Calculations on Cd1 Ni3 (P63/mmc, hexagonal) with rev-vdW-DF2 (remark: another spin order may be lower) yield a total spin moment of 1.07 μB per formula unit.

Calculations on ReNiSn (F-43m) with DFT-LDA (remark: another spin order may be lower) yield a total spin moment of 1.28 μB per formula unit.

Calculations on rutile CrO2 with r2SCAN meta-GGA yield a total spin moment of 2.00 μB per formula unit.

Calculations on Ga5 La2 Ni3 (Ibam, orthorhombic) with r2SCAN meta-GGA yield a total spin moment of 0.27 μB per formula unit.

Calculations on Cr1 F2 Fe1 I2 (Pmna, orthorhombic) with r²SCAN+U yield a total spin moment of 0.00 μB per formula unit.

With HISS, we obtain for Co6 Cr1 Mn3 Nb2 (C2/m, monoclinic) (remark: another spin order may be lower) a total spin moment of 19.11 μB per formula unit.

Calculations on shandite-type Ni3Tl2S2 with r2SCAN meta-GGA (remark: the magnetic order is undecided) yield a total spin moment of 0.39 μB per formula unit.

Calculations on ScMg4Au3 (Pbam) with r2SCAN meta-GGA yield a total spin moment of 0.00 μB per formula unit.